Simulation summary

compound & space group & case & functional & remark & energy relative to the ferromagnetically initialized state [meV per Fe atom] \\
\hline
CsFeI₃ & No. 194 & non-spin-polarized & GGA-PBEsol & doubtful: two programs disagree under PBEsol & 588.2 \\